| crystal | symmetry | functional | result |
|---|---|---|---|
| KBa$_2$F$_6$ | Immm, orthorhombic | r2SCAN | energy above hull 85 meV/atom; cohesive energy 4.52 eV/atom; states at Fermi level 0.67 per eV per atom; unenhanced Sommerfeld coefficient 14.22 mJ/(mol K²); density 3.99 g/cm³ |
| Sc$_3$NS$_2$ | P-3m1, trigonal | r2SCAN | energy above hull 77 meV/atom; cohesive energy 5.86 eV/atom; states at Fermi level 0.38 per eV per atom; unenhanced Sommerfeld coefficient 5.28 mJ/(mol K²); density 3.83 g/cm³ |
| Sc$_3$MgRh$_4$ | R-3m, rhombohedral | r2SCAN | energy above hull 0.0 meV/atom; cohesive energy 5.42 eV/atom; states at Fermi level 0.30 per eV per atom; unenhanced Sommerfeld coefficient 5.68 mJ/(mol K²); density 7.38 g/cm³ |
| Sr2SnGeTe5 | Cmc21 | r2SCAN+rVV10 | energy above hull 28 meV/atom; cohesive energy 3.63 eV/atom; states at Fermi level 0.12 per eV per atom; unenhanced Sommerfeld coefficient 2.52 mJ/(mol K²); density 5.59 g/cm³; formation energy with spin-orbit coupling -0.962 eV/atom |
| NaEuRhH6 | F-43m | r2SCAN | energy above hull 0.0 meV/atom; cohesive energy 3.10 eV/atom; states at Fermi level 0.15 per eV per atom; unenhanced Sommerfeld coefficient 3.15 mJ/(mol K²); density 4.78 g/cm³ |
| KAg3Cl6 | Cmmm | r2SCAN+rVV10 | energy above hull 34 meV/atom; cohesive energy 2.78 eV/atom; states at Fermi level 0.35 per eV per atom; unenhanced Sommerfeld coefficient 8.3 mJ/(mol K²); density 3.81 g/cm³ |
| ZrVGe | P4/nmm, tetragonal | r2SCAN | energy above hull 0.0 meV/atom; cohesive energy 5.50 eV/atom; states at Fermi level 0.43 per eV per atom; unenhanced Sommerfeld coefficient 3.06 mJ/(mol K²); density 7.00 g/cm³ |
| K6VP4 | P63mc | r2SCAN+rVV10 | energy above hull 22 meV/atom; cohesive energy 2.77 eV/atom; states at Fermi level 0.88 per eV per atom; unenhanced Sommerfeld coefficient 22.9 mJ/(mol K²); density 2.01 g/cm³ |
| Mg$_2$Pd$_6$H | Fm-3m, cubic | r2SCAN | energy above hull 5 meV/atom; cohesive energy 3.83 eV/atom; states at Fermi level 0.71 per eV per atom; unenhanced Sommerfeld coefficient 15.12 mJ/(mol K²); density 9.20 g/cm³ |
| FeTiTe$_2$ | Pmna, orthorhombic | r2SCAN+rVV10 | energy above hull 104 meV/atom; cohesive energy 4.23 eV/atom; states at Fermi level 0.31 per eV per atom; unenhanced Sommerfeld coefficient 2.88 mJ/(mol K²); density 6.18 g/cm³; formation energy with spin-orbit coupling -0.512 eV/atom |
| MnVS4 | C2/m | r2SCAN+rVV10 | energy above hull 29 meV/atom; cohesive energy 4.35 eV/atom; states at Fermi level 0.24 per eV per atom; unenhanced Sommerfeld coefficient 3.42 mJ/(mol K²); density 3.63 g/cm³ |
| Y$_3$RhIn$_2$Al$_3$ | P-62m, hexagonal | r2SCAN | energy above hull 15 meV/atom; cohesive energy 4.45 eV/atom; states at Fermi level 0.32 per eV per atom; unenhanced Sommerfeld coefficient 6.75 mJ/(mol K²); density 5.76 g/cm³ |
| Ta$_6$W$_5$Ge | Immm, orthorhombic | r2SCAN | energy above hull 87 meV/atom; cohesive energy 7.72 eV/atom; states at Fermi level 0.54 per eV per atom; unenhanced Sommerfeld coefficient 15.4 mJ/(mol K²); density 17.13 g/cm³; formation energy with spin-orbit coupling -0.103 eV/atom |
| La$_2$Ni$_4$InSb$_3$ | P-4m2, tetragonal | r2SCAN | energy above hull 8 meV/atom; cohesive energy 4.37 eV/atom; states at Fermi level 0.48 per eV per atom; unenhanced Sommerfeld coefficient 11.4 mJ/(mol K²); density 8.21 g/cm³; formation energy with spin-orbit coupling -0.714 eV/atom |
| La$_2$Zn$_4$Ga$_3$Ge | P-4m2, tetragonal | r2SCAN | energy above hull 29 meV/atom; cohesive energy 3.17 eV/atom; states at Fermi level 0.31 per eV per atom; unenhanced Sommerfeld coefficient 7.2 mJ/(mol K²); density 6.97 g/cm³ |
| LaCo$_2$Si$_4$ | Pnma, orthorhombic | r2SCAN | energy above hull 36 meV/atom; cohesive energy 5.12 eV/atom; states at Fermi level 0.31 per eV per atom; unenhanced Sommerfeld coefficient 5.11 mJ/(mol K²); density 5.87 g/cm³ |
| Co$_5$InGa$_4$ | P4/mmm, tetragonal | r2SCAN | energy above hull 50 meV/atom; cohesive energy 3.84 eV/atom; states at Fermi level 0.26 per eV per atom; unenhanced Sommerfeld coefficient 6.0 mJ/(mol K²); density 9.23 g/cm³ |
| BaBiAs$_2$ | C2/m, monoclinic | r2SCAN+rVV10 | energy above hull 29 meV/atom; cohesive energy 3.44 eV/atom; states at Fermi level 0.11 per eV per atom; unenhanced Sommerfeld coefficient 1.04 mJ/(mol K²); density 6.75 g/cm³; formation energy with spin-orbit coupling -0.699 eV/atom |
| CaPd$_2$Bi$_2$ | P2$_1$/m, monoclinic | r2SCAN | energy above hull 60 meV/atom; cohesive energy 3.52 eV/atom; states at Fermi level 0.47 per eV per atom; unenhanced Sommerfeld coefficient 5.50 mJ/(mol K²); density 8.98 g/cm³; formation energy with spin-orbit coupling -0.510 eV/atom |
| LaMg6Ag2 | P4/mmm | r2SCAN | energy above hull 38 meV/atom; cohesive energy 2.36 eV/atom; states at Fermi level 0.52 per eV per atom; unenhanced Sommerfeld coefficient 10.98 mJ/(mol K²); density 3.95 g/cm³ |
| Ti$_5$RhSb$_2$ | I4/mcm, tetragonal | r2SCAN | energy above hull 46 meV/atom; cohesive energy 4.82 eV/atom; states at Fermi level 1.03 per eV per atom; unenhanced Sommerfeld coefficient 19.44 mJ/(mol K²); density 6.80 g/cm³; formation energy with spin-orbit coupling -0.579 eV/atom |
| La$_2$IrAgZn$_4$ | Amm2, orthorhombic | r2SCAN | energy above hull 44 meV/atom; cohesive energy 3.39 eV/atom; states at Fermi level 0.49 per eV per atom; unenhanced Sommerfeld coefficient 9.28 mJ/(mol K²); density 8.69 g/cm³; formation energy with spin-orbit coupling -0.419 eV/atom |
| CaCuP | I4$_1$md, tetragonal | r2SCAN | energy above hull 60 meV/atom; cohesive energy 4.06 eV/atom; states at Fermi level 0.26 per eV per atom; unenhanced Sommerfeld coefficient 1.86 mJ/(mol K²); density 4.04 g/cm³ |
| Mg$_3$Ag$_2$Zn$_5$ | P-1, triclinic | r2SCAN | energy above hull 44 meV/atom; cohesive energy 1.94 eV/atom; states at Fermi level 0.23 per eV per atom; unenhanced Sommerfeld coefficient 5.4 mJ/(mol K²); density 6.14 g/cm³ |
| Hf$_2$CuGe$_4$ | Cmcm, orthorhombic | r2SCAN | energy above hull 0.0 meV/atom; cohesive energy 5.04 eV/atom; states at Fermi level 0.26 per eV per atom; unenhanced Sommerfeld coefficient 4.27 mJ/(mol K²); density 10.03 g/cm³; formation energy with spin-orbit coupling -0.448 eV/atom |
| Y$_3$AsTe$_2$ | C2/m, monoclinic | r2SCAN+rVV10 | energy above hull 12 meV/atom; cohesive energy 5.22 eV/atom; states at Fermi level 0.40 per eV per atom; unenhanced Sommerfeld coefficient 5.70 mJ/(mol K²); density 6.01 g/cm³; formation energy with spin-orbit coupling -1.699 eV/atom |
| Zr6FeSi2 | P-62m | r2SCAN | energy above hull 101 meV/atom; cohesive energy 5.83 eV/atom; states at Fermi level 0.94 per eV per atom; unenhanced Sommerfeld coefficient 19.89 mJ/(mol K²); density 6.24 g/cm³ |
| Mg$_2$Cu$_6$Al$_5$ | Pm-3, cubic | r2SCAN | energy above hull 0.0 meV/atom; cohesive energy 3.70 eV/atom; states at Fermi level 0.23 per eV per atom; unenhanced Sommerfeld coefficient 7.2 mJ/(mol K²); density 5.11 g/cm³ |
| HfVMn | Imma, orthorhombic | r2SCAN | energy above hull 0.0 meV/atom; cohesive energy 4.94 eV/atom; states at Fermi level 0.40 per eV per atom; unenhanced Sommerfeld coefficient 2.82 mJ/(mol K²); density 9.84 g/cm³; formation energy with spin-orbit coupling -0.192 eV/atom |
| Na$_3$U$_2$TiN$_6$ | C2/m, monoclinic | r2SCAN | energy above hull 14 meV/atom; cohesive energy 5.18 eV/atom; states at Fermi level 0.09 per eV per atom; unenhanced Sommerfeld coefficient 2.5 mJ/(mol K²); density 6.93 g/cm³; formation energy with spin-orbit coupling -1.258 eV/atom |
| YOsB$_2$ | Pnma, orthorhombic | r2SCAN | energy above hull 0.0 meV/atom; cohesive energy 6.78 eV/atom; states at Fermi level 0.36 per eV per atom; unenhanced Sommerfeld coefficient 3.40 mJ/(mol K²); density 10.03 g/cm³; formation energy with spin-orbit coupling -0.619 eV/atom |
| TiV$_6$Al$_2$ | C2/m, monoclinic | r2SCAN | energy above hull 79 meV/atom; cohesive energy 4.60 eV/atom; states at Fermi level 0.53 per eV per atom; unenhanced Sommerfeld coefficient 11.34 mJ/(mol K²); density 5.17 g/cm³ |